First-principles data

At the r²SCAN level, Pt3SnBi2 (Cmcm) shows a Pt 5d partial density of states at the Fermi level per eV per Pt atom of 0.30, a Sn 5s partial density of states at the Fermi level per eV per Sn atom of 0.13, a Sn 5p partial density of states at the Fermi level per eV per Sn atom of 0.30, a Bi 6s partial density of states at the Fermi level per eV per Bi atom of 0.056 and a Bi 6p partial density of states at the Fermi level per eV per Bi atom of 0.42. According to r2SCAN+rVV10, hexagonal vanadium aluminum carbide (0001) covered by rhombohedral Bi₄Se₃(0001) has an interfacial work of separation of 2.77 J m-2, a minimum distance across the interface d_min of 2.46 Å and a work function of Bi₄Se₃ minus that of V₂AlC of 0.23 eV. At the r²SCAN level, the Mg-Ag-Zn compound MgAg₂Zn₂ (C2/m, no. 12) shows a zz component of the Mg electric-field-gradient tensor in its principal axis system of 0.84 ×10²¹ V/m², an EFG asymmetry (Mg) of 0.44, a magnitude of the Mg quadrupole coupling constant of 4.05 MHz, a max. NQR freq. (Mg) of 1.17 MHz, a zz component of the Ag electric-field-gradient tensor in its principal axis system of -2.47 ×10²¹ V/m² and an EFG asymmetry (Ag) of 0.63. At the HSE06 with spin–orbit coupling level, electron transport in gallium telluride GaTe (R3m, no. 160) shows a Seebeck coefficient at 900 K and a carrier concentration of 1e+18 cm⁻³ of -550 uV/K, a Seebeck coefficient at 900 K and a carrier concentration of 1e+19 cm⁻³ of -390 uV/K, a Seebeck coefficient at 900 K and a carrier concentration of 1e+20 cm⁻³ of -205 uV/K and a Seebeck coefficient at 900 K and a carrier concentration of 1e+21 cm⁻³ of -86 uV/K. At the r²SCAN level, the calcium palladium phosphide Ca₂Pd₅P₂ (P4/mmm, no. 123) shows a width of the energy range where the principal components of Re ε differ in sign of 0.00 eV and an average imaginary part of the interband relative permittivity (800–2500 nm) of 36. At the LDA level, substitutional Pt on the Ag site in Pd-Au-Ag compound PdAu₄Ag₄ (I4/mmm, no. 139) (1 in 12) (remark: doubtful: it includes the strain energy of another functional's geometry) shows a substitution energy of 0.18 eV. At the derived from HSE06, and from the study of self-trapping (r2SCAN, with the carrier's self-interaction removed), with any spin-orbit correction level, the hafnium titanium oxide Hf₂TiO₆ (P2₁/c, no. 14) shows a calculated bandgap with any SOC correction, minus the depth of the electron polaron level of 2.85 eV. According to r²SCAN, the magnesium copper silicide MgCu₆Si₂ (P4/mmm, no. 123) has a compression modulus of 126 GPa.